Calculations on LiCdBS₃ (Cc, monoclinic) with DFT-r2SCAN yield a net magnetic moment of 0.00 μB per formula unit. With HSEsol, we obtain for YMnSi (P4/nmm, tetragonal) (remark: other calculations of this phase find no net moment) a net magnetic moment of 3.45 μB per formula unit.